Simulation summary

formula & symmetry & method & total magnetic moment per formula unit [μB] \\
\hline
Li$_{2}$CoCrO$_{4}$ & P3m1, No. 156 & r2SCAN+U & 0.00 \\